Calculations on RuCu (No. 187) with PET-OMat-S (machine-learned potential) yield a volume of the conventional unit cell of 26.13 Å³, a number of formula units Z of 1 and a volume per atom of 13.06 Å³.

Calculations on BaGe₃Te₄ (No. 6) with MACE-MPA-0 (machine-learned potential) yield a unit cell volume of 259.7 Å³ and a number of formula units Z of 1.

With SevenNet-0 (machine-learned potential), we obtain for CaY₂S₃O (No. 8) a conventional cell volume (14 atoms) of 326.1 Å³ and a volume per atom of 23.29 Å³.

With DFT-r2SCAN, we obtain for Li₃Zn₂Be₂Al₃S₁₀ (No. 4) a volume of the conventional unit cell of 738.8 Å³, a number of atoms in the cell of 40 and a volume per atom of 18.47 Å³.

With r2SCAN+rVV10, we obtain for Na4Ca2SnP4 (Cc) a volume of the unit cell of 1067 Å³, a number of formula units Z of 4 and a volume per atom of 24.26 Å³.

Calculations on Zn₃InAlSeS₅ (No. 146) with DFT-PBEsol yield a conventional cell volume (hexagonal axes, 33 atoms) of 709.6 Å³.

Calculations on LaAl₄ (No. 74) with DFT-r2SCAN yield a volume of the unit cell (20 atoms) of 417.4 Å³.

Calculations on Ca4IrRh2PtSi4 (Pm) with DFT-r2SCAN yield a unit cell volume of 237.5 Å³ and a number of atoms in the cell of 12.

With SevenNet-0 (machine-learned potential), we obtain for NaYZr₂O₆ (No. 38) a cell volume V of 290.4 Å³ and a number of atoms in the cell of 20.

Calculations on ScPtP (No. 216) with r2SCAN+rVV10 yield a volume of the conventional unit cell (12 atoms) of 214.6 Å³.

With DFT-r2SCAN, we obtain for cubic rubidium tantalate a unit-cell volume (Z = 1) of 65.60 Å³ and a volume per atom of 13.12 Å³.

Calculations on Pb₂CaI₆ (No. 156) with DFT (LDA) yield a unit cell volume (9 atoms) of 348.0 Å³ and a volume per atom of 38.67 Å³.

With r2SCAN+rVV10, we obtain for C24H28Cl4N4O4Pt (P-1) a unit cell volume of 694.2 Å³ and a number of formula units Z of 1.

Calculations on uranyl oxide (No. 65) with r2SCAN+rVV10 yield a volume of the unit cell (Z = 4) of 307.5 Å³.

Calculations on ZrNiSi (No. 62) with DFT-PBEsol yield a unit-cell volume (Z = 4) of 175.3 Å³.

Calculations on Fe₃Sb (No. 223) with DFT-r2SCAN yield a unit-cell volume of 112.0 Å³ and a number of formula units Z of 2.

Calculations on Mo₃I₈ (No. 164) with r2SCAN+rVV10 yield a unit cell volume (Z = 1) of 370.3 Å³ and a volume per atom of 33.66 Å³.

With optB88-vdW, we obtain for VMoP₂ (No. 44) a conventional cell volume of 113.1 Å³, a number of formula units Z of 2 and a volume per atom of 14.13 Å³.

Calculations on Co₂NiAl₃ (No. 123) with DFT-HSE06 yield a unit-cell volume (Z = 1) of 68.09 Å³.

Calculations on W₃Ti₄MoSi₈ (No. 6) with DFT-PBEsol yield a unit cell volume (16 atoms) of 227.0 Å³ and a volume per atom of 14.19 Å³.

Calculations on Si₇C (No. 215) with MACE-MPA-0 (machine-learned potential) yield a unit-cell volume of 138.6 Å³ and a number of formula units Z of 1.

Calculations on CuGe₂SnO₅ (No. 156) with DFT (LDA) yield a unit cell volume of 122.2 Å³, a number of formula units Z of 1 and a volume per atom of 13.58 Å³.

Calculations on SrRh₆Sn₃As (No. 187) with DFT-PBEsol yield a unit cell volume of 191.7 Å³ and a number of formula units Z of 1.

With DFT (LDA), we obtain for ordered MoSe₁.₅Te₀.₅ (No. 156) a cell volume (6 atoms) of 125.2 Å³.